Computed values

Ba2AuSb (Fm-3m) was studied in WC, where its calculated electronic band gap equals 0.60 eV.

Nb2Ru (No. 139) was studied in DFT (r2SCAN), where its calculated electronic band gap equals 0.00 eV.

FeO4SnZn (No. 74) was studied in hybrid DFT (HSE06), where its calculated electronic band gap equals 0.94 eV.

Within DFT (r2SCAN), Al3AuNi4 (No. 123) is found to have a calculated electronic band gap of 0.00 eV.

Within hybrid DFT (HSE06), SeTe3 (No. 65) is found to have a calculated electronic band gap of 0.00 eV.

Al2Fe3Sn (No. 164) was studied in PBEsol+DMFT, where its calculated electronic band gap equals 0.00 eV.

K2Co(NO2)2Cl2 (P-1) was studied in hybrid DFT (HSE06), where its calculated electronic band gap equals 3.48 eV.

Ga3Ge3S2Sb3Se (No. 157) (-1% axial strain in the [11-20] direction) was studied in DFT (LDA), where its calculated electronic band gap equals 0.33 eV.